DFT results

[DFT (r2SCAN)] HgS2O7 [P2_1/c]: isochoric heat capacity (50 K) = 50 J/(mol K), isochoric heat capacity (100 K) = 85 J/(mol K), isochoric heat capacity (200 K) = 131 J/(mol K), isochoric heat capacity (298 K) = 163 J/(mol K), isochoric heat capacity (600 K) = 213 J/(mol K), isochoric heat capacity (1000 K) = 234 J/(mol K)
[r2SCAN+rVV10] ilmenite SnTiO3: isochoric heat capacity (50 K) = 17.5 J/(mol K), isochoric heat capacity (100 K) = 41.0 J/(mol K), isochoric heat capacity (200 K) = 77.0 J/(mol K), isochoric heat capacity (298 K) = 97.0 J/(mol K), isochoric heat capacity (600 K) = 116.0 J/(mol K), isochoric heat capacity (1000 K) = 121.5 J/(mol K)
[r2SCAN+rVV10] InAgGeTe4 [I-4]: isochoric heat capacity (50 K) = 88.9 J/(mol K), isochoric heat capacity (100 K) = 137.2 J/(mol K), isochoric heat capacity (200 K) = 163.1 J/(mol K), isochoric heat capacity (298 K) = 169.4 J/(mol K), isochoric heat capacity (600 K) = 172.9 J/(mol K), isochoric heat capacity (1000 K) = 174.3 J/(mol K)
[DFT (r2SCAN)] Pd4TiZr2Sb4 [I-42m]: isochoric heat capacity (50 K) = 84 J/(mol K), isochoric heat capacity (100 K) = 185 J/(mol K), isochoric heat capacity (200 K) = 246 J/(mol K), isochoric heat capacity (298 K) = 261 J/(mol K), isochoric heat capacity (600 K) = 271 J/(mol K), isochoric heat capacity (1000 K) = 273 J/(mol K)